Simulation summary

formula & space group & system & theory & isochoric heat capacity [MJ/(m³ K)] \\
\hline
silver(II) pyrosulfate & P-1 & at a temperature of 300 K & DFT-r2SCAN & 1.78 \\